DFT results

copper niobium sulfide (CuNb$_{4}$S$_{8}$) in P6$_{3}$/mmc was studied in r²SCAN, where its bare plasma frequency ω$_{pl}$ equals 1.78 eV, its v$_{F}$,rms equals 1.96 ×10⁵ m/s, its product of resistivity and mean free path equals 33.9 ×10⁻¹⁶ Ω m², its ħω_p,min equals 1.15 eV, its max. plasma freq. equals 2.02 eV and its ρ × λ (best axis) equals 27.5 ×10⁻¹⁶ Ω m².

yttrium bismuth arsenide (Y$_{4}$Bi$_{3}$As) in Cmmm was studied in r²SCAN+rVV10, where its bare plasma frequency ω$_{pl}$ equals 1.97 eV, its v$_{F}$,rms equals 6.10 ×10⁵ m/s, its product of resistivity and mean free path equals 79.9 ×10⁻¹⁶ Ω m², its ħω_p,min equals 1.85 eV, its max. plasma freq. equals 2.15 eV and its ρ × λ (best axis) equals 68.4 ×10⁻¹⁶ Ω m².

Within r²SCAN, intermetallic Fe$_{3}$Rh$_{2}$ in I4/mmm is found to have a bare plasma frequency ω$_{pl}$ of 5.67 eV, a v$_{F}$,rms of 4.70 ×10⁵ m/s, a product of resistivity and mean free path of 10.8 ×10⁻¹⁶ Ω m², a ħω_p,min of 5.48 eV, a max. plasma freq. of 6.05 eV and a ρ × λ (best axis) of 10.8 ×10⁻¹⁶ Ω m².

Ni4S in P-421c was studied in r²SCAN, where its bare plasma frequency ω$_{pl}$ equals 2.14 eV, its v$_{F}$,rms equals 1.62 ×10⁵ m/s, its product of resistivity and mean free path equals 19.0 ×10⁻¹⁶ Ω m², its ħω_p,min equals 1.91 eV, its max. plasma freq. equals 2.24 eV and its ρ × λ (best axis) equals 16.4 ×10⁻¹⁶ Ω m².

Within r²SCAN, intermetallic CaY$_{3}$Fe in Pm$\bar{3}$m is found to have a bare plasma frequency ω$_{pl}$ of 2.97 eV, a v$_{F}$,rms of 3.69 ×10⁵ m/s, a product of resistivity and mean free path of 21.9 ×10⁻¹⁶ Ω m² and a transport spin polarisation of 1 %.

Within r²SCAN, intermetallic ZrZn$_{3}$ in P6$_{3}$/mmc is found to have a bare plasma frequency ω$_{pl}$ of 4.18 eV, a v$_{F}$,rms of 5.01 ×10⁵ m/s, a product of resistivity and mean free path of 15.6 ×10⁻¹⁶ Ω m², a ħω_p,min of 4.03 eV, a max. plasma freq. of 4.25 eV and a ρ × λ (best axis) of 15.2 ×10⁻¹⁶ Ω m².

Within r²SCAN, intermetallic Ta$_{2}$Co$_{2}$Au in P4/mbm is found to have a bare plasma frequency ω$_{pl}$ of 3.05 eV, a v$_{F}$,rms of 2.98 ×10⁵ m/s, a product of resistivity and mean free path of 17.4 ×10⁻¹⁶ Ω m², a ħω_p,min of 2.57 eV, a max. plasma freq. of 3.85 eV and a ρ × λ (best axis) of 12.5 ×10⁻¹⁶ Ω m².

Within r²SCAN, Nb6Ni16Ge7 in Fm-3m is found to have a bare plasma frequency ω$_{pl}$ of 1.80 eV, a v$_{F}$,rms of 1.58 ×10⁵ m/s and a product of resistivity and mean free path of 26.8 ×10⁻¹⁶ Ω m².